Task: estimate the DFT (r2SCAN) result for Fe5Co (space group P-3m1, no. 164).
Answer: average interband contribution to Im(ε) in the 800–2500 nm range 25

Task: estimate the DFT (r2SCAN) result for La2RhSi3 (space group P6/mmm).
Answer: average interband contribution to Im(ε) in the 800–2500 nm range 21

Q: What does DFT (r2SCAN) give for Sc4Ni2Cu (space group R-3m, no. 166)?
A: The average interband contribution to Im(ε) in the 800–2500 nm range is 35.

Task: estimate the DFT (r2SCAN) result for NiRh2Zn (space group I-4m2, no. 119).
Answer: average interband contribution to Im(ε) in the 800–2500 nm range 66